## AgMo(SO4)2 (C2/m)
r2SCAN+U and HSE06 results
wavenumber ν̃ of the most intense IR line: 978 cm⁻¹
infrared intensity IIR of the strongest IR-active phonon: 3219 km/mol
IR intensity summed over all modes: 9216 km/mol

## Al3CuP2Se2 (#115)
DFT (r2SCAN) results
wavenumber ν̃ of the most intense IR line: 430 cm⁻¹
infrared intensity IIR of the strongest IR-active phonon: 1542 km/mol
IR intensity summed over all modes: 2959 km/mol
maximum polar LO phonon wavenumber: 485 cm⁻¹